Computed values

Mg4InAsSe4 (space group R3m) by r2SCAN → net magnetic moment 0.00 μB per formula unit
rock salt SrSe by optB86b-vdW → magnetic moment 0.00 μB/formula unit
NaSmGeO4 (space group Pnma) by HSE06 (remark: 4f moments left out) → net moment 0.00 μB/formula unit
MoCoIr2 (space group Amm2) by r2SCAN → net moment 0.00 μB/formula unit
BaBiMn3AlO7 (space group P31c) by r2SCAN+U → total spin moment 0.00 μB/formula unit
ScTiRuCo (space group P4mm) by AM05 → magnetic moment 0.17 μB per formula unit
TaMnFe (space group Amm2) by PBEsol → magnetic moment 0.06 μB per formula unit
Rh2Pt5 (space group C2/m) by r2SCAN → magnetic moment 4.00 μB/formula unit
cubic SrFeO3 by LDA+U → total spin moment 4.13 μB/formula unit
Fe3NiAs2 (space group Pmn21) by r2SCAN (remark: another spin order may be lower) → total magnetic moment 5.97 μB per formula unit
TiVGe (space group P-62m) by LDA → total magnetic moment per formula unit 0.27 μB
beta-Ag2MoO4 by r2SCAN → magnetic moment 0.00 μB per formula unit
KTaS3 (space group P63mc) by r2SCAN+rVV10 → magnetic moment per formula unit 0.00 μB
CuNb7S16 (space group P2/c) by r2SCAN+rVV10 → magnetic moment per formula unit 0.00 μB
ErPt (space group P63/mmc) by r2SCAN (remark: 4f moments left out) → total magnetic moment per formula unit 0.00 μB
NaBiSe2 (space group R-3m) by r2SCAN+rVV10 → total magnetic moment per formula unit 0.00 μB
CuSiO3 (space group Pbam) by r2SCAN+U (remark: the magnetic order is undecided) → net moment per formula unit 0.00 μB
orthorhombic GdTiO3 by r2SCAN (remark: doubtful: the cells may be in different spin or electronic states, so their differences needn't come from the stated change) → total magnetic moment per formula unit 7.99 μB
Al2VO4 (space group P4122) by r2SCAN+U → net magnetisation 0.00 μB per formula unit
Mo3N2 (space group R-3m) by r2SCAN → total spin moment 0.00 μB/formula unit
Ni2Co5Pt3 (space group P3m1) by PBEsol (remark: another spin order may be lower) → magnetic moment 10.64 μB per formula unit
L12 MnPt3 (space group Pm-3m) by r2SCAN → magnetic moment per formula unit 4.59 μB
2H-VTe2 (space group P63/mmc) by r2SCAN+D4 → net magnetic moment 0.00 μB/formula unit
cubic KMnF3 by PBE → total magnetic moment 0.00 μB per formula unit
Tl-2212 (Tl2Ba2CaCu2O8) by vdW-DF-cx → net magnetic moment per f.u. 0.00 μB
ScCuSiH (space group P-6m2) by PBEsol → magnetic moment per formula unit 0.00 μB
MoF5 (space group C2/m) by r2SCAN+U+rVV10 → total spin moment per formula unit 0.00 μB
Mn3Al5 (space group Cmmm) by r2SCAN → magnetic moment 0.00 μB/formula unit
NiAs-type CrTe (space group P63/mmc) by r2SCAN+SOC → net magnetisation 4.00 μB per formula unit
Cd2Cl5(CN) (space group Cm) by r2SCAN+rVV10 → net moment per formula unit 0.00 μB
VFeCoBe (space group R-3m) by r2SCAN → net moment 0.00 μB/formula unit
Na5Ag3S4 (space group Pccm) by r2SCAN → total magnetic moment per formula unit 0.00 μB